Calculated properties

Crystal  Symmetry  Method  Remark  Result
FeCo3PtNi3  P4mm  PW91  another spin order may be lower  total spin moment per formula unit 10.18 μB
CrF7Sb  P2_1/m  r2SCAN  -  total magnetic moment per formula unit 0.00 μB
Hf3NZr6  Cmc2_1  r2SCAN  -  total magnetic moment 0.00 μB per formula unit
Al2BeS4  Pc  r2SCAN  -  magnetic moment 0.00 μB per formula unit
MgO6Sb2  P-31m  r2SCAN  -  total spin moment 0.00 μB per formula unit
HfNb2Tc  Immm  r2SCAN  -  total magnetic moment 0.00 μB per formula unit
SiH2F2·H2O  Cc  r²SCAN+D4  -  magnetic moment per formula unit 0.00 μB
B6Cr5  Cmmm  r2SCAN  -  magnetic moment per formula unit 0.00 μB
AlCdSbTe  Pmn2_1  r²SCAN+rVV10  -  net magnetic moment per f.u. 0.00 μ_B
Mg4Zn2CoNiF16  P-1  LDA  another spin order may be lower  total magnetic moment 5.00 μB per formula unit
YCo2Ni2B  C222  PBE  doubtful; another spin order may be lower  magnetic moment per formula unit 1.18 μB
Cu2O6Se  P-1  r²SCAN+rVV10  -  magnetic moment per formula unit 0.00 μB
As2I2Rb5  Cmce  r²SCAN+rVV10  -  total magnetic moment 1.00 μB per formula unit
MgH2  Fd-3m  r2SCAN  -  magnetic moment 0.00 μB/formula unit
BeGdRbSe3  Cmcm  r²SCAN+rVV10  -  total magnetic moment 0.00 μB per formula unit
Cs4F7Ga2H4NO2  P1  HSE06  -  net magnetic moment 0.00 μB per formula unit
LiZn4InN4  C2  HSE06  -  magnetic moment per formula unit 0.00 μB
AlKSSe  Cc  PBE  -  total spin moment per formula unit 0.00 μB
La2Fe3ZnSb4  P-4m2  SOGGA  another spin order may be lower  net moment 2.32 μB/formula unit
Mn2P2Y  I4/mmm  r2SCAN  -  net magnetic moment 0.00 μB/formula unit
CuIn3Na4S12Sc2Zr  C2/m  r²SCAN+rVV10  -  magnetic moment 0.00 μB/formula unit
BeF2  I4/mcm  HSE06  -  net moment per formula unit 0.00 μB
Ga2InLuO6  P-1  r2SCAN  -  total magnetic moment 0.00 μB/formula unit
AgGaMn2Te4  I-42m  r2SCAN  -  total magnetic moment 0.00 μB/formula unit